Computed values

Crystal & Symmetry & Theory & Formation energy [eV atom⁻¹] \\
\hline
Cr2Mn2NiO8 & C2/m & r2SCAN & -1.97 \\